1. YCuAl (space group P-62m): PBEsol, quasi-harmonic to first order, at constant pressure, with the electrons' part, if any heat capacity at constant pressure at 300 K by PBEsol 72.9 J/(mol K)
2. LaHfP2 (space group R-3m): PBEsol, quasi-harmonic to first order, at constant pressure, with the electrons' part, if any heat capacity at constant pressure at 300 K by PBEsol 93.2 J/(mol K)
3. Zr2PN (space group P6_3/mmc): PBEsol, quasi-harmonic to first order, at constant pressure heat capacity at constant pressure at 300 K by PBEsol 85.2 J/(mol K)
4. NbNiB2 (space group Pnma): PBEsol, quasi-harmonic to first order, at constant pressure, with the electrons' part, if any heat capacity at constant pressure at 300 K by PBEsol 74.0 J/(mol K)
5. LuYH3 (space group Fd-3m): PBEsol, quasi-harmonic to first order, at constant pressure heat capacity at constant pressure at 300 K by PBEsol 64.0 J/(mol K)
6. Th2Au2InAl (space group P-4m2): PBEsol, quasi-harmonic to first order, at constant pressure heat capacity at constant pressure at 300 K by PBEsol 147.6 J/(mol K)
7. Zr3Si2 (space group P4/mbm): PBEsol, quasi-harmonic to first order, at constant pressure, with the electrons' part, if any heat capacity at constant pressure at 300 K by PBEsol 115.5 J/(mol K)
8. Co2Nb4O13 (space group C2/m): PBEsol, quasi-harmonic to first order, at constant pressure heat capacity at constant pressure at 300 K by PBEsol 352 J/(mol K)
9. RbLiCd3S4 (space group R3m): PBEsol, quasi-harmonic to first order, at constant pressure, with the electrons' part, if any heat capacity at constant pressure at 300 K by PBEsol 210.6 J/(mol K)
10. MoAlSi (space group P3_212): PBEsol, quasi-harmonic to first order, at constant pressure, with the electrons' part, if any heat capacity at constant pressure at 300 K by PBEsol 66.3 J/(mol K)
11. wurtzite aluminium phosphide (AlP) (space group P6_3mc): PBEsol, quasi-harmonic to first order, at constant pressure heat capacity at constant pressure at 300 K by PBEsol 41.4 J/(mol K); vs expt.: AlP (F-43m): heat capacity 42.2 J/(mol K) (300 K)
12. ZrAl4C4 (space group P-3m1): PBEsol, quasi-harmonic to first order, at constant pressure heat capacity at constant pressure at 300 K by PBEsol 158.4 J/(mol K)
13. NiAs-type lanthanum monoiodide (LaI): PBEsol, quasi-harmonic to first order, at constant pressure heat capacity at constant pressure at 300 K by PBEsol 51.0 J/(mol K)
14. Ga3Al2SiSb4 (space group C2): PBEsol, quasi-harmonic to first order, at constant pressure, with the electrons' part, if any heat capacity at constant pressure at 300 K by PBEsol 235 J/(mol K)
15. NaHoIn6 (space group Fm-3m): PBEsol, quasi-harmonic to first order, at constant pressure, with the electrons' part, if any heat capacity at constant pressure at 300 K by PBEsol 206.4 J/(mol K)
16. NdAlSi (space group I4_1md): PBEsol, quasi-harmonic to first order, at constant pressure heat capacity at constant pressure at 300 K by PBEsol 68.1 J/(mol K)
17. beryllium diboride (BeB2) (space group Cmcm): PBEsol, quasi-harmonic to first order, at constant pressure heat capacity at constant pressure at 300 K by PBEsol 39.0 J/(mol K)
18. PrZn2 (space group Imma): PBEsol, quasi-harmonic to first order, at constant pressure, with the electrons' part, if any heat capacity at constant pressure at 300 K by PBEsol 76.5 J/(mol K)
19. Cu4PS (space group P4/mmm): PBEsol, quasi-harmonic to first order, at constant pressure, with the electrons' part, if any heat capacity at constant pressure at 300 K by PBEsol 147.6 J/(mol K)
20. YRh2Si2 (space group I4/mmm): PBEsol, quasi-harmonic to first order, at constant pressure, with the electrons' part, if any heat capacity at constant pressure at 300 K by PBEsol 113.5 J/(mol K)
21. Li3TbTl4 (space group Im-3m): PBEsol, quasi-harmonic to first order, at constant pressure, with the electrons' part, if any heat capacity at constant pressure at 300 K by PBEsol 199.2 J/(mol K)
22. Mg4Rh7As6 (space group Im-3m): PBEsol, quasi-harmonic to first order, at constant pressure, with the electrons' part, if any heat capacity at constant pressure at 300 K by PBEsol 408 J/(mol K)
23. Ti5Si3N (space group P6_3/mcm): PBEsol, quasi-harmonic to first order, at constant pressure, with the electrons' part, if any heat capacity at constant pressure at 300 K by PBEsol 192.6 J/(mol K)
24. Zr3B5C (space group P-62m): PBEsol, quasi-harmonic to first order, at constant pressure, with the electrons' part, if any heat capacity at constant pressure at 300 K by PBEsol 149.4 J/(mol K)